[r2SCAN meta-GGA] (110) Nb3In2F9 surface in C2/m, InF-terminated, with F beneath, from the bulk band edges: VBM depth below vacuum = 4.42 eV
[r2SCAN meta-GGA] GaPtPd2 in Fmmm: volume-normalised absorption cross-section of a small spherical particle in water over 400–700 nm = 15 μm²/μm³, volume-normalised absorption cross-section of a small spherical particle in water over 700–1350 nm = 4.5 μm²/μm³
[r2SCAN+U] TiMnSr2O6 in P4/mmm: pressure coefficient of the band gap dE_g/dP = 24.4 meV/GPa, calculated band gap volume deformation potential = -4.58 eV, calculated hydrostatic deformation potential of the lowest direct gap (dE/d ln V) = -4.59 eV, d ln M/d ln V = 0.46, bulk modulus −V(∂P/∂V) = 188 GPa
[r2SCAN meta-GGA] ordered NiPtGe0.5Si0.5 in P4mm (remark: metallic, and in good metals electrons carry most of the heat): electron thermal conductivity ke at 300 K (WF law) = 69 W/(m·K), K/G = 3.37, speed of longitudinal sound waves = 4.83 km s⁻¹, vt = 2.23 km s⁻¹, average sound speed v_avg = 2.51 km s⁻¹, characteristic Debye temperature Θ = 317 K, minimum lattice thermal conductivity = 0.93 W/(m·K)
[r2SCAN+rVV10] LaPb2KCl8 in Pmmm: Pb–Cl nearest-neighbor distance = 2.84 angstrom, La–Cl nearest-neighbor distance = 2.89 angstrom, K–Cl nearest-neighbor distance = 3.08 angstrom
[PET-OMat-S (machine-learned potential)] LaNi5Al2 in I4/mmm: lowest q = 0 optical phonon frequency ν_opt (minus sign if imaginary) = 76.77 1/cm
[r2SCAN meta-GGA] BiPSe3 in P21/m, fixed BiAsSe3 cell: electron effective mass = 0.16 m_e
[r2SCAN+rVV10] C18H13N3 in P-1: C 2p orbital occupancy per atom = 2.7, band center ε_2p − E_VBM of occupied C states = -5.00 eV, H 1s orbital occupancy per atom = 0.7, band center ε_1s − E_VBM of occupied H states = -5.74 eV, N 2p orbital occupancy per atom = 3.5, band center ε_2p − E_VBM of occupied N states = -3.70 eV
[r2SCAN meta-GGA] ordered Hf0.5ZrTi0.5Cu in P4mm: elastic shear modulus = 51.0 GPa, Young's modulus E = 134 GPa, lateral contraction ratio ν = 0.31, volumetric mass density = 8.22 g/cm3, bulk modulus −V(∂P/∂V) = 121 GPa, universal anisotropic index = 0.39
[r2SCAN+U] NiNaP3O9 in R3: size of the Ni NMR quadrupolar coupling CQ = 0.446 MHz, highest nuclear quadrupole resonance frequency of nickel = 0.223 MHz, electric field gradient Vzz at P = -7.89 ×10²¹ V/m², phosphorus electric field gradient (EFG) asymmetry parameter = 0.54
[r2SCAN meta-GGA] PtCoTi2Si2 in R3m, fixed Ti2CoNiSi2 cell: average DOS within approximately ±0.2 eV of the Fermi level = 0.487 states/eV per atom
[r2SCAN meta-GGA] Ga5Ti2 in P4/mbm: net spin moment = 0.00 μ_B/atom
[r2SCAN meta-GGA] SnCoMg in P4/nmm: mean atoms-in-molecules (AIM) basin volume for Mg = 6.6 Å3, mean atoms-in-molecules (AIM) basin volume for Co = 17.0 Å3, mean atoms-in-molecules (AIM) basin volume for Sn = 32.0 Å3
[r2SCAN meta-GGA] (10-17) copper chromium disulfide surface in R3m (remark: may be polar): γ_surf = 0.79 J/m^2
[rev-vdW-DF2] Sn3Pt2IrRu3Ti3 in Imm2, uniaxial strain ∥ [100]: +2.25% (remark: doubtful: the average over energy may be far from the value at the Fermi level itself, and can even change the other way): average DOS within approximately ±0.4 eV of the Fermi level = 0.406 states/eV per atom
[r2SCAN meta-GGA] GaV2Nb in P4/mmm (remark: metallic, and in good metals electrons carry most of the heat): K/G = 1.65, speed of longitudinal sound waves = 5.87 km s⁻¹, vt = 3.40 km s⁻¹, average sound speed v_avg = 3.77 km s⁻¹, characteristic Debye temperature Θ = 453 K, minimum lattice thermal conductivity = 1.1 W/(m·K)